DFT results

tetragonal TiMoAl₂ (space group #123); DFT-r2SCAN; wavelength of the reflectance dip: 460 nm; reflectivity at the dip: 48 %